Calculated properties

Compound & Space group & System & Method & Remark & Result & measured \\
\hline
hexagonal CaGdAgF$_6$ & #174 & - & r²SCAN shifted to the HSE06 gap & - & real part of the refractive index at 589 nm with the electric field perpendicular to c 1.62; refractive index at 589 nm for light polarized along c 1.64 & - \\
orthorhombic NiGe(001)/cubic CoSi(110) & - & - & r²SCAN+rVV10 & - & work per unit area to separate the interface into two free surfaces 3.02 J/m2; shortest interfacial contact distance 2.21 Å; ΔΦ (NiGe relative to CoSi) -0.542 eV & - \\
orthorhombic Ca$_2$Pd$_5$Zn$_4$ & #69 & - & DFT (r2SCAN) & - & spectral extent of optical hyperbolicity 0.00 eV; average interband ε₂ between 800 and 2500 nm 33 & - \\
orthorhombic Li$_4$SiO$_4$ & #63 & - & DFT (r2SCAN) & - & mean atomic volume 8.9 Å³ per atom & - \\
clinopyroxene MgGeO$_3$ & - & - & DFT (r2SCAN) & - & E above hull 0.0 meV per atom; E$_{coh}$ 5.17 eV per atom; density ρ 4.43 g/cm3 & MgGeO3 (ilmenite, R-3): density = 4.97 g/cm³ \\
tetragonal Sr$_4$V$_3$O$_{10}$ & #139 & - & DFT (r2SCAN) & - & B$_0$ 169 GPa & - \\
monoclinic Rh$_2$Te$_2$IBr & #8 & - & r²SCAN+rVV10 & - & root-mean-square displacement of rhodium atoms along a at 298 K 0.100 Å; rms displacement of Rh along the b axis at 298 K 0.082 Å; u$_{rms}$,∥c(Rh, 298 K) 0.081 Å; root-mean-square displacement of tellurium atoms along a at 298 K 0.098 Å; rms displacement of Te along the b axis at 298 K 0.088 Å; u$_{rms}$,∥c(Te, 298 K) 0.092 Å & - \\
bcc Na(110)/hexagonal NbB$_2$(0001), lattice match 4 & - & - & r²SCAN+rVV10 & - & work per unit area to separate the interface into two free surfaces 2.07 J/m2; shortest interfacial contact distance 2.56 Å; ΔΦ (Na relative to NbB$_2$) -3.41 eV & - \\
TiCo7 & P-6m2 & - & AM05 & doubtful: it includes the strain energy of another functional's geometry & heat of formation -0.07 eV per atom & - \\
rhombohedral ScYO$_2$ & #166 & - & MACE-MPA-0 (machine-learned potential) & - & lowest optical phonon frequency at Γ (imaginary shown as negative) 92.35 cm⁻¹ & - \\
PbMn5Br12 & C2/m & - & r²SCAN+U+rVV10 shifted to the HSE06 gap & - & n$_∞$ 2.00; high-frequency relative permittivity 4.01; real part of the complex refractive index at 589 nm 2.06; zero-frequency electronic birefringence Δn(0) 0.058; Δn(589 nm) 0.066; Abbe number 25 & - \\
ZnTe & - & point defect $\mathrm{Zn_{i}}$ & r²SCAN+rVV10 with HSE06 band edges & - & no. of unpaired electrons for defect charge +2 0.00; no. of unpaired electrons for defect charge +1 1; no. of unpaired electrons for defect charge 0 0.00 & - \\
tetragonal NbPd$_4$Pt$_4$ & #139 & - & DFT (r2SCAN) & - & unscreened Drude ħω_p 5.08 eV; lowest of the three principal unscreened plasma energies 4.49 eV; plasmonic figure of merit −ε′/ε″ at 633 nm 0.11; total solar absorptance of an opaque surface 32 %; daylight transmittance of a 10 nm film 12 %; spectral extent of optical hyperbolicity 0.00 eV & - \\
orthorhombic Cd$_3$Mg$_2$Se$_5$ & #44 & - & hybrid DFT (HSE06) & - & calculated E$_g$ 2.24 eV & - \\
a-Al$_2$O$_3$ covered by Al$_3$Pt & - & - & DFT (r2SCAN) & a learned potential made the glass & metal work function after separation from the dielectric 4.158 eV; work per unit area to separate the interface without relaxation 1.889 J/m2 & - \\
tetragonal Nb$_5$Sb$_4$ & #87 & point defect $\mathrm{O_{i}}$ & DFT (r2SCAN) & - & binding energy E$_b$ of one inserted O atom 2.74 eV; excess volume of the cell with one added O atom over the pristine cell 7.8 Å^3; change in total magnetization of the cell upon insertion of one O atom 0.00 μB & - \\
trigonal BeCd$_3$Te$_4$ & #156 & - & r²SCAN+D3(BJ)-ATM & - & heat of formation -0.44 eV per atom & - \\
Y6RuBr10 & P-1 & - & r²SCAN+rVV10 & - & mean net atomic charge of Y from Bader analysis 1.77 e; mean net atomic charge of Ru from Bader analysis -2.94 e; mean net atomic charge of Br from Bader analysis -0.77 e & - \\
hexagonal Ti$_3$AlB$_4$N$_2$ & #194 & (0001) face & DFT (r2SCAN) & - & specific surface energy 3.03 J/m2 & - \\
Rb2CuAuCl2Br4 & I4/mmm & (100) surface, 14.8 Å film & DFT (PBEsol) & - & E$_{vac}$ − E$_{CBM}$ 5.24 eV & - \\
monoclinic YScO$_2$Te & #11 & - & DFT (r2SCAN) & - & stiffness matrix element C$_{44}$ 74.9 GPa; stiffness matrix element C$_{55}$ 38.5 GPa; stiffness matrix element C$_{66}$ 13.6 GPa; stiffness matrix element C$_{15}$ 9.3 GPa; stiffness matrix element C$_{25}$ 7.3 GPa; stiffness matrix element C$_{35}$ -4.8 GPa & - \\
orthorhombic BaSr$_3$O$_4$ & #65 & neutral point defect $\mathrm{V_{Ba}}$, Ba-rich limit & DFT (r2SCAN) & - & unrelaxed defect formation energy 8.48 eV & - \\
monoclinic InNbO$_3$ & #14 & NSP calculation & DFT (r2SCAN) & - & density ρ 5.84 g/cm3; E$_{coh}$ 5.80 eV per atom & - \\
monoclinic PbZrO$_3$ & #8 & - & DFT (r2SCAN) & signs depend on the cell's orientation & second harmonic generation (SHG) coefficient d$_{13}$ -2.66 pm/V; second harmonic generation (SHG) coefficient d$_{32}$ 2.51 pm/V; second harmonic generation (SHG) coefficient d$_{12}$ -2.36 pm/V; second harmonic generation (SHG) coefficient d$_{33}$ 1.16 pm/V; second harmonic generation (SHG) coefficient d$_{11}$ -1.15 pm/V; second harmonic generation (SHG) coefficient d$_{31}$ 0.91 pm/V & - \\